r²SCAN run on CdZnSnF6 (P-421m) finished: unit cell volume = 258.7 Å³, number of atoms in the cell = 18
r²SCAN run on Ta6Ir5Ru3Al2 (I4mm) finished: unit cell volume = 488.9 Å³, number of atoms in the cell = 32, volume per atom = 15.28 Å³
r²SCAN run on Pb2Ti4O9F2 (C2/m) finished: unit cell volume (Z = 2) = 423.3 Å³
PET-MAD-S 1.6 (machine-learned potential) run on xenotime YPO4 finished: unit cell volume (24 atoms) = 287.1 Å³